[r2SCAN meta-GGA] Cu2IrO5 (C2/c): nearest neighbours (Cu–O) = 1.87 Å, nearest neighbours (Ir–O) = 1.88 Å
[r²SCAN+U] monoclinic Cu₂NiF₈ (P2₁/c): nearest neighbours (Cu–F) = 1.75 Å, nearest neighbours (Ni–F) = 1.96 Å
[r2SCAN meta-GGA] tetragonal Ti₂Ni₂In (P4₂/mnm): nearest neighbours (Ni–Ni) = 2.47 Å, nearest neighbours (Ti–Ni) = 2.51 Å, nearest neighbours (Ni–In) = 2.72 Å
[r2SCAN meta-GGA] tetragonal CaRuSb₂ (P4/nmm): nearest neighbours (Ru–Sb) = 2.59 Å, nearest neighbours (Sb–Sb) = 3.09 Å, nearest neighbours (Ca–Sb) = 3.29 Å
[r²SCAN+rVV10] tetragonal Cs₂SBr₄ (I4/mmm): nearest neighbours (S–Br) = 2.53 Å, nearest neighbours (Cs–Br) = 3.64 Å
[r2SCAN meta-GGA] tetragonal La₅Mg (P4/mmm): nearest neighbours (La–Mg) = 3.47 Å, nearest neighbours (La–La) = 3.77 Å
[r²SCAN+rVV10] triclinic C₃₀H₂₈Co₂N₆O₁₀ (P1̄): nearest neighbours (Co–O) = 2.01 Å
[r²SCAN+rVV10] monoclinic Pr₅C₂Br₉ (P2₁/c): nearest neighbours (C–C) = 1.44 Å, nearest neighbours (Pr–C) = 2.33 Å, nearest neighbours (Pr–Br) = 2.96 Å
[r2SCAN meta-GGA] hexagonal Zr₃NiRh₂Al₃ (P6̄2m): nearest neighbours (Ni–Al) = 2.45 Å, nearest neighbours (Rh–Al) = 2.73 Å, nearest neighbours (Zr–Rh) = 2.76 Å
[r²SCAN+rVV10] orthorhombic PaBrCl₄ (Pnnm): nearest neighbours (Pa–Cl) = 2.49 Å, nearest neighbours (Pa–Br) = 2.86 Å
[r2SCAN meta-GGA] orthorhombic TaP₃ (Imm2): nearest neighbours (P–P) = 2.15 Å, nearest neighbours (Ta–P) = 2.53 Å
[r2SCAN meta-GGA] orthorhombic MnFeB (Pmma): nearest neighbours (B–B) = 1.87 Å, nearest neighbours (Fe–B) = 2.09 Å, nearest neighbours (Mn–B) = 2.22 Å
[r2SCAN meta-GGA] Mg6AlBi (Amm2): nearest neighbours (Mg–Mg) = 3.06 Å, nearest neighbours (Mg–Al) = 3.13 Å, nearest neighbours (Mg–Bi) = 3.16 Å
[r2SCAN meta-GGA] orthorhombic Y₂CuGe₃ (Pmm2): nearest neighbours (Cu–Ge) = 2.31 Å, nearest neighbours (Ge–Ge) = 2.44 Å, nearest neighbours (Y–Ge) = 3.03 Å, nearest neighbours (Y–Cu) = 3.06 Å
[r²SCAN+rVV10] triclinic C₁₃H₈AgF₃N₂O₃S₂ (P1̄): nearest neighbours (C–H) = 1.08 Å, nearest neighbours (C–N) = 1.31 Å, nearest neighbours (C–F) = 1.34 Å, nearest neighbours (C–C) = 1.38 Å, nearest neighbours (O–S) = 1.45 Å, nearest neighbours (C–S) = 1.73 Å
[r²SCAN+rVV10] orthorhombic K(NH₃)₂NH₂ (C222₁): nearest neighbours (N–H) = 1.02 Å, nearest neighbours (K–N) = 2.77 Å